Simulation summary

[HSE06 + spin-orbit coupling] CuBeGaSe3 [Cm]: intrinsic thermopower along the most conductive direction at 900 K = -206 uV/K, S (undoped, second-best conducting axis, 900 K) = -756 uV/K, intrinsic thermopower along the third most conductive direction at 900 K = -1017 uV/K
[r2SCAN + spin-orbit coupling] orthorhombic calcium platinum phosphide CaPtP [Pmc21, #26] (remark: The undoped crystal's own electrons and holes change the coefficient by 10 μV/K or more up to 10²⁰ per cm³ at 300 K, up to 10²⁰ at 600 K and up to 10²¹ at 900 K, and the second set's often at heavier doping and lower temperature too. Those values, of which some even have their sign reversed, hang on the overlap, and on giving electrons and holes the same relaxation time. r2SCAN can close a real gap. HSE06 gives these bands no gap): Seebeck tensor component Scc at 300 K without doping = 28 uV/K, Seebeck tensor component Scc at 600 K without doping = 30 uV/K, Seebeck tensor component Scc at 900 K without doping = 19 uV/K
[r2SCAN + spin-orbit coupling] 1T-hafnium(IV) selenide (remark: The undoped crystal's own electrons and holes change the coefficient by 10 μV/K or more up to 10¹⁸ per cm³ at 600 K and up to 10¹⁹ at 900 K, and the second set's often at heavier doping and lower temperature too. Those values hang on the gap, and on giving electrons and holes the same relaxation time. r2SCAN usually makes a gap too narrow. HSE06 gives these bands a gap of 0.96 eV): undoped Seebeck coefficient at 600 K = -7 uV/K, undoped Seebeck coefficient at 900 K = -30 uV/K
[r2SCAN + spin-orbit coupling] tetragonal samarium copper phosphide SmCuP2 [I4/mmm, #139] (remark: The undoped crystal's own electrons and holes change the coefficient by 10 μV/K or more up to 10²¹ per cm³ at 300 K, up to 10²¹ at 600 K and up to 10²¹ at 900 K, and the second set's often at heavier doping and lower temperature too. Those values, of which some even have their sign reversed, hang on the overlap, and on giving electrons and holes the same relaxation time. r2SCAN can close a real gap. In the DFT code and without spin-orbit coupling, HSE06 gives these bands no gap): Sa (undoped, 300 K) = -1 uV/K, Sa (undoped, 600 K) = -6 uV/K, Sa (undoped, 900 K) = -10 uV/K, Seebeck tensor component Scc at 300 K without doping = 10 uV/K, Seebeck tensor component Scc at 600 K without doping = 23 uV/K, Seebeck tensor component Scc at 900 K without doping = 36 uV/K
[r2SCAN + spin-orbit coupling] orthorhombic lanthanum iridium oxide LaIrO3 [Pnma, #62] (remark: The undoped crystal's own electrons and holes change the coefficient by 10 μV/K or more up to 10¹⁹ per cm³ at 900 K, and the second set's often at heavier doping and lower temperature too. Those values hang on the gap, and on giving electrons and holes the same relaxation time. r2SCAN usually makes a gap too narrow. HSE06 gives these bands a gap of 2.16 eV): Sa (undoped, 600 K) = -497 uV/K, Sa (undoped, 900 K) = -407 uV/K, Seebeck tensor component Sbb at 600 K without doping = 772 uV/K, Seebeck tensor component Sbb at 900 K without doping = 442 uV/K, Seebeck tensor component Scc at 600 K without doping = -442 uV/K, Seebeck tensor component Scc at 900 K without doping = -406 uV/K
[r2SCAN + spin-orbit coupling] rhombohedral BiSb3Te6 [R-3m, #166] (remark: The undoped crystal's own electrons and holes change the coefficient by 10 μV/K or more up to 10¹⁸ per cm³ at 300 K, up to 10¹⁹ at 600 K and up to 10²⁰ at 900 K, and the second set's often at heavier doping and lower temperature too. Those values hang on the gap, and on giving electrons and holes the same relaxation time. r2SCAN usually makes a gap too narrow. HSE06 gives these bands a gap of 0.14 eV): Sa (undoped, 300 K) = 52 uV/K, Sa (undoped, 600 K) = 29 uV/K, Sa (undoped, 900 K) = 15 uV/K, Seebeck tensor component Scc at 300 K without doping = 320 uV/K, Seebeck tensor component Scc at 600 K without doping = 258 uV/K, Seebeck tensor component Scc at 900 K without doping = 203 uV/K
[HSE] cubic erbium monoarsenide [Fm-3m, #225]: undoped Seebeck coefficient at 300 K = -6 uV/K, undoped Seebeck coefficient at 600 K = -10 uV/K, undoped Seebeck coefficient at 900 K = -14 uV/K
[HSE06 + spin-orbit coupling] skutterudite cobalt triphosphide: undoped Seebeck coefficient at 300 K = 123 uV/K, undoped Seebeck coefficient at 600 K = 64 uV/K, undoped Seebeck coefficient at 900 K = 54 uV/K
[r2SCAN + spin-orbit coupling] hexagonal ZnIn2S4 [P-3m1] (remark: The undoped crystal's own electrons and holes change the coefficient by 10 μV/K or more up to 10¹⁹ per cm³ at 600 K and up to 10²⁰ at 900 K, and the second set's often at heavier doping and lower temperature too. Those values, of which some even have their sign reversed, hang on the gap, and on giving electrons and holes the same relaxation time. r2SCAN usually makes a gap too narrow. HSE06 gives these bands a gap of 1.00 eV): Sa (undoped, 300 K) = -678 uV/K, Sa (undoped, 600 K) = -346 uV/K, Sa (undoped, 900 K) = -229 uV/K
[r2SCAN + spin-orbit coupling] chalcopyrite ZnSiAs2 [I-42d]: Sa (undoped, 900 K) = -155 uV/K, Seebeck tensor component Scc at 900 K without doping = -82 uV/K
[r2SCAN + spin-orbit coupling] trigonal intermetallic Li3LaBi2 [P-3m1, #164] (remark: The undoped crystal's own electrons and holes change the coefficient by 10 μV/K or more up to 10¹⁹ per cm³ at 300 K, up to 10²⁰ at 600 K and up to 10²⁰ at 900 K, and the second set's often at heavier doping and lower temperature too. Those values, of which some even have their sign reversed, hang on the overlap, and on giving electrons and holes the same relaxation time. r2SCAN can close a real gap. HSE06 gives these bands no gap): undoped Seebeck coefficient at 300 K = -31 uV/K, undoped Seebeck coefficient at 600 K = -16 uV/K, undoped Seebeck coefficient at 900 K = -6 uV/K
[r2SCAN + spin-orbit coupling] epsilon-diindium trisulfide (remark: The undoped crystal's own electrons and holes change the coefficient by 10 μV/K or more up to 10¹⁸ per cm³ at 900 K, and the second set's often at heavier doping and lower temperature too. Those values hang on the gap, and on giving electrons and holes the same relaxation time. r2SCAN usually makes a gap too narrow. HSE06 gives these bands a gap of 1.40 eV): undoped Seebeck coefficient at 600 K = -659 uV/K, undoped Seebeck coefficient at 900 K = -438 uV/K
[HSE06 + spin-orbit coupling] monoclinic Bi2Te2S [P21/m, #11]: undoped Seebeck coefficient at 300 K = -266 uV/K, undoped Seebeck coefficient at 600 K = -194 uV/K, undoped Seebeck coefficient at 900 K = -175 uV/K
[r2SCAN + spin-orbit coupling] tetragonal Bi2OS2 [P4/nmm, #129] (remark: The undoped crystal's own electrons and holes change the coefficient by 10 μV/K or more up to 10¹⁸ per cm³ at 600 K and up to 10¹⁹ at 900 K, and the second set's often at heavier doping and lower temperature too. Those values, of which some even have their sign reversed, hang on the gap, and on giving electrons and holes the same relaxation time. r2SCAN usually makes a gap too narrow. HSE06 gives these bands a gap of 0.64 eV): Sa (undoped, 300 K) = -112 uV/K, Sa (undoped, 600 K) = -64 uV/K, Sa (undoped, 900 K) = -55 uV/K
[HSE06 + spin-orbit coupling] orthorhombic PtGeSe [Pca21, #29]: Sa (undoped, 600 K) = -188 uV/K, Sa (undoped, 900 K) = -130 uV/K, Seebeck tensor component Sbb at 600 K without doping = 23 uV/K, Seebeck tensor component Sbb at 900 K without doping = 4 uV/K, Seebeck tensor component Scc at 600 K without doping = -405 uV/K, Seebeck tensor component Scc at 900 K without doping = -257 uV/K
[HSE06 + spin-orbit coupling] hexagonal yttrium silver silicide YAgSi [P-62m, #189]: undoped Seebeck coefficient at 300 K = -22 uV/K, undoped Seebeck coefficient at 600 K = -21 uV/K, undoped Seebeck coefficient at 900 K = -13 uV/K